Calculated properties

PBEsol predicts that W2Nb2Ge3Si5 (P4mm) has a lowest zone-centre optic mode frequency (negative when imaginary) of 133.7 1/cm, a phonon-limited basal-plane resistivity at room temperature of 12.88 μΩ cm, a c-axis resistivity due to electron-phonon scattering at room temperature of 42.44 μΩ cm, a dimensionless electron–phonon coupling λel-ph of 0.188 and a mean free path of electrons at room temperature of 13.12 nm.
r²SCAN predicts that NaCdPO4 (I-4) (+1.5% biaxial strain in the (100) plane) has a lowest zone-centre optic mode frequency (negative when imaginary) of 103.1 1/cm, an average ε∞ of 2.446 and a mean long-wavelength refractive index of 1.564.
r²SCAN gives Al3PAs2 (P3m1, no. 156) (at 6 GPa) a lowest zone-centre optic mode frequency (negative when imaginary) of 67.53 1/cm, a mean phonon thermal conductivity κph at a temperature of 300 K of 62.56 W m-1 K-1, a lattice thermal conductivity perpendicular to the c axis at room temperature of 67.77 W m-1 K-1, a κph ∥ c at room temperature of 52.13 W m-1 K-1 and an average κL at room temperature (isotopically pure) of 62.56 W m-1 K-1.
r²SCAN+D3(BJ)-ATM predicts that Sr4B2O6BrCl (P3m1, no. 156) has a lowest zone-centre optic mode frequency (negative when imaginary) of 67.00 1/cm, an average ε∞ of 2.902, a mean long-wavelength refractive index of 1.704 and a birefringence n∥ − n⊥ relative to the optic axis of -0.033.